Calculated properties

PET-OMat-S+D3(BJ) (machine-learned potential) predicts that Zn2Cd2SSe2Te (Amm2) has a formation energy of -0.5 eV/atom.
r²SCAN gives In3Ga2Sn2 (C2/m) a formation energy of 0.1 eV/atom.
RPA@r²SCAN predicts that HfNa<sub>2</sub>F<sub>6</sub> (P-62m) has a formation energy of -3.6 eV/atom.
r²SCAN+rVV10 predicts that GaCsSe<sub>3</sub> (P2<sub>1</sub>/c) has a formation energy of -0.9 eV/atom.